DFT results

## orthorhombic Cs₂TeOF₄ (#63)
r2SCAN shifted to the HSE06 gap results
refractive index at 589 nm (along a): 1.63
refractive index at 589 nm (along b): 1.61
refractive index at 589 nm (along c): 1.62

## triclinic C₂₂H₃₂S₄ (#2)
r2SCAN+rVV10 shifted to the HSE06 gap results
refractive index at 589 nm (at 34° from c): 1.67
refractive index at 589 nm (at 14° from b): 1.95
refractive index at 589 nm (at 35° from a): 2.00

## tetragonal Zn₄O₃S (#121)
r2SCAN shifted to the HSE06 gap results
refractive index at 589 nm (across c): 2.23
refractive index at 589 nm (along c): 2.28

## trigonal Lu₂CBr₂ (#164)
r2SCAN+rVV10 shifted to the HSE06 gap results
refractive index at 589 nm (across c): 2.95
refractive index at 589 nm (along c): 2.72